Simulation summary

r2SCAN predicts that Na8SnP4 (Fd-3m) has an average electron effective mass of 0.22 m₀.